DFT results

At the DFT (r2SCAN) level, RaSc2Os (P4/nmm) shows a volume of the unit cell (40 atoms) of 1350 Å³.

According to r2SCAN+rVV10, Cs2ZnBr4 (Pnma) has a volume of the unit cell (28 atoms) of 1029 Å³ and a volume per atom of 36.75 Å³.

According to DFT (LDA), GeSi3 (Cm) has a volume of the unit cell of 327.0 Å³ and a number of formula units Z of 4.

At the r2SCAN+rVV10 level, C11H13NO3S (P-1) shows a volume of the unit cell of 525.5 Å³ and a number of formula units Z of 2.

At the MACE-MPA-0 (machine-learned potential) level, Pb3ZnS2Se2 (Cm) shows a volume of the unit cell of 527.3 Å³ and a number of atoms in the cell of 16.

At the rev-vdW-DF2 level, Sn2HfCl8 (C2/m) shows a volume of the unit cell of 627.7 Å³, a number of formula units Z of 2 and a volume per atom of 28.53 Å³.

At the r2SCAN+rVV10 level, POF3 (P-3m1) shows a volume of the unit cell (10 atoms) of 139.3 Å³.

At the MACE-MPA-0 (machine-learned potential) level, LaYSc2O6 (P4/mmm) shows a volume of the unit cell (Z = 1) of 132.4 Å³.